Simulation summary

At the HSEsol level, the (100) facet of Ca2CdAsSb (space group No. 36) (film thickness 8.8 Å) shows a theoretical E_gap of 1.1 eV.
At the HSE06 hybrid DFT level, Na3YBr6 (space group No. 14) shows a theoretical E_gap of 5.5 eV.
According to HSE06+D3, HfOsWSe6 (space group No. 1) has a theoretical E_gap of 1.0 eV.
At the PBEsol+DMFT level, MnPd4Ag (space group No. 2) shows a theoretical E_gap of 0.0 eV.
According to HSE06 hybrid DFT, Ba2CuZn (space group No. 160) (at 1.5 gigapascals) has a theoretical E_gap of 0.0 eV.
According to HSE12, PdPtPTe3 (space group No. 12) has a theoretical E_gap of 0.0 eV.
According to HSE06 hybrid DFT, AcCrO4F (space group No. 12) has a theoretical E_gap of 4.1 eV.
At the HSE06 hybrid DFT level, Sr11Sb10 (space group No. 139) shows a theoretical E_gap of 0.0 eV.